Computed values

* Pb2HfTiO6 (space group P4/mmm): DFT-PBEsol mean atomic volume 12.9 A^3/atom
* cubic HfSnO3, pressurized to 3 GPa: MACE-MPA-0 (machine-learned potential) mean atomic volume 14.0 A^3/atom